With r²SCAN+U, we obtain for Br5 K1 Li1 Np1 (C2/c) a conventional cell volume (Z = 4) of 1146 Å³.